HSE predicts that a Mg–H defect pair (Mg_Si–Hᵢ) in 4H-silicon carbide (remark: shallow levels aren't counted) has a highest thermodynamically stable charge state of 1 e and a most negative thermodynamically stable charge state of -1 e. HSE gives As on Ga's site next to Sn on Ga's site in zinc-blende GaAs (space group F-43m) (remark: shallow levels aren't counted) a highest thermodynamically stable charge state of 3 e and a most negative thermodynamically stable charge state of 0 e. HSE predicts that a vacancy–O defect pair (V_Si–Oᵢ) in beta-silicon nitride (space group P6₃/m) (remark: v_Si–O_i can rearrange into a lower defect; shallow levels aren't counted) has a highest thermodynamically stable charge state of 3 e. HSE predicts that an Y–H defect pair (Y_Zr–Hᵢ) in m-zirconia (remark: shallow levels aren't counted) has a highest thermodynamically stable charge state of 1 e and a most negative thermodynamically stable charge state of -2 e. HSE gives a Hf–O defect pair (Hf_Ga–Oᵢ) in monoclinic gallium oxide (remark: shallow levels aren't counted) a highest thermodynamically stable charge state of 2 e and a most negative thermodynamically stable charge state of -1 e. HSE gives a Re–vacancy defect pair (Re_W–V_Se) in 2H-tungsten diselenide (space group P6₃/mmc) (remark: shallow levels aren't counted) a highest thermodynamically stable charge state of 1 e and a most negative thermodynamically stable charge state of -1 e. HSE predicts that a gallium–oxygen divacancy (V_Ga–V_O) in monoclinic IGZO (space group P2/m) (modeled as an ordered alloy) (remark: the host may rearrange around v_Ga–v_O(+2); a lower state of v_Ga–v_O(+2) may be missing; shallow levels aren't counted) has a highest thermodynamically stable charge state of 2 e. HSE predicts that a La–Sr defect pair (La_Hf–Sr_Hf) in monoclinic hafnium oxide (space group P2₁/c) (remark: the host may rearrange around La_Hf–Sr_Hf(0); shallow levels aren't counted) has a highest thermodynamically stable charge state of 0 e.